Within vdW-DF-cx, a (101)-oriented Ta2Nb2Mn surface in #139 (film thickness 12.4 Å) is found to have a work function of 3.11 eV.

a (0001)-oriented Hf3TaC4 surface in #166 (terminated by half a plane of Hf, with C, Hf, C and Hf beneath) was studied in r2SCAN, where its work function equals 3.00 eV.

Within HSE06, a (11-20)-oriented LaPd2Ga surface in #194 (film thickness 11.0 Å) is found to have a work function of 3.48 eV.

Within r2SCAN, a (112)-oriented NbSi surface in #63 is found to have a work function of 4.14 eV.

a (100)-oriented Zr2Co2Au surface in #127 (film thickness 6.9 Å) was studied in PBEsol, where its work function equals 3.66 eV.

a (11-20)-oriented CoCuSnBi surface in #156 (film thickness 8.1 Å) was studied in r2SCAN+rVV10, where its work function equals 4.54 eV.

a (100)-oriented TiRh5 surface in #65 (film thickness 3.8 Å) was studied in LDA, where its work function equals 4.73 eV.

The (010) surface of Y3Co2Sn3 in C2/m (4.3 Å film) was studied in HSE06, where its work function equals 4.06 eV.

Within r2SCAN, a (210)-oriented ZrMoGe surface in #62 is found to have a work function of 4.31 eV.

Within r2SCAN, a (411)-oriented Y4MgIrSi2 surface in #140 is found to have a work function of 3.37 eV.

Within r2SCAN, the (110) surface of FeNiP6 in C2/m (ending in 2 P over FeNiP2) is found to have a work function of 5.15 eV.

The (0001) surface of CaHf4S8 in R-3m (ending in Ca over 4 S) was studied in r2SCAN, where its work function equals 0.95 eV.